Calculated properties

[DFT (PBEsol)] NbTi2Ni2Si3 [Pm]: volume of the unit cell (8 atoms) = 109.8 Å³
[r2SCAN meta-GGA] Sc6Ni8Ru8Si7 [Fm-3m]: volume of the unit cell (116 atoms) = 1588 Å³
[r2SCAN meta-GGA] TlTiF4 [Imma]: conventional cell volume = 847.7 Å³, number of formula units Z = 8
[HSE06+D3] ScTaS4 [P2/m]: cell volume = 129.4 Å³, number of atoms in the cell = 6, volume per atom = 21.57 Å³
[r2SCANh] Zn2Si2SbAs3 [C2]: cell volume (16 atoms) = 364.3 Å³, volume per atom = 22.77 Å³
[r2SCAN+rVV10] 2H-molybdenum diselenide [P63/mmc]: unit-cell volume (6 atoms) = 124.3 Å³
[r2SCAN+rVV10] C18H17NO4 [P-1]: volume of the unit cell = 742.4 Å³, number of formula units Z = 2, volume per atom = 9.280 Å³
[r2SCAN meta-GGA] magnesium hexafluorostannate [Fm-3m]: cell volume (Z = 4) = 487.3 Å³
[DFT (PBEsol)] TiWC [P3m1]: volume of the conventional unit cell (3 atoms) = 36.89 Å³
[r2SCAN+D3(BJ)-ATM] YSbV2O8 [I-4m2]: unit-cell volume (24 atoms) = 319.6 Å³
[SevenNet-l3i5 (machine-learned potential)] Pd4Co3NiGe4 [I-42m]: cell volume = 336.2 Å³, number of atoms in the cell = 24
[r2SCAN meta-GGA] Gd3AuO6 [P-1]: cell volume V = 141.0 Å³, number of atoms in the cell = 10
[PET-OMat-S (machine-learned potential)] Mg6SeTe5 [R3]: unit-cell volume (hexagonal axes) = 1193 Å³, number of formula units Z = 3, volume per atom = 33.13 Å³
[DFT (PBEsol)] CaCu5-type SrPt5: unit-cell volume = 110.1 Å³, number of formula units Z = 1
[r2SCAN meta-GGA] Hg3BeS4 [I-42m]: volume of the unit cell (Z = 2) = 358.7 Å³, volume per atom = 22.42 Å³
[DFT (PBEsol)] In4Al3GaO12 [P-1]: unit cell volume (20 atoms) = 200.2 Å³
[r2SCAN meta-GGA] CuHg2BS4 [I-4]: unit cell volume (Z = 2) = 307.6 Å³, volume per atom = 19.22 Å³
[DFT (PBEsol)] TaNb4N5 [Cm]: unit cell volume = 212.8 Å³, number of formula units Z = 2, volume per atom = 10.64 Å³
[DFT (PBEsol)] CsTlIn2ICl3 [Pm]: unit cell volume = 289.5 Å³, number of formula units Z = 1, volume per atom = 36.19 Å³
[HSE06 hybrid DFT] NbRh7 [Fm-3m]: volume of the unit cell = 443.7 Å³, number of atoms in the cell = 32
[r2SCAN meta-GGA] Mg2CdHf3N6 [P31m]: unit-cell volume (12 atoms) = 153.8 Å³, volume per atom = 12.82 Å³
[MACE-MPA-0 (machine-learned potential)] Fe5Co3Pd2 [C2/m]: cell volume V = 252.8 Å³, number of formula units Z = 2, volume per atom = 12.64 Å³
[DFT (PBEsol)] Al3PAsSb [P3m1]: unit cell volume = 143.8 Å³, number of atoms in the cell = 6
[WC] Ti3Pt3Ge2C [I-4m2]: unit cell volume (18 atoms) = 293.0 Å³
[HSE06 hybrid DFT] BeAg2GeTe4 [I-42m]: unit cell volume (Z = 2) = 461.4 Å³
[r2SCAN+rVV10] PdTeBr [C2/m]: unit cell volume (12 atoms) = 315.9 Å³, volume per atom = 26.33 Å³
[HSE06+D3] C6H18Cl4P2Si [P21/c]: unit cell volume = 687.1 Å³, number of atoms in the cell = 62
[r2SCAN meta-GGA] Co2TaAl [Fm-3m]: unit cell volume = 207.7 Å³, number of formula units Z = 4
[r2SCAN meta-GGA] Li2CaNi3O8 [P4332]: unit cell volume = 563.4 Å³, number of formula units Z = 4
[PET-OMAD-S (machine-learned potential)] V2Nb3CN4 [Immm]: unit cell volume = 196.9 Å³, number of atoms in the cell = 20
[DFT (PBE)] Ga2AlN3 [Imm2]: unit-cell volume = 136.6 Å³, number of formula units Z = 2
[DFT (PBE)] MgZnSSe [P3m1]: unit cell volume = 191.1 Å³, number of formula units Z = 2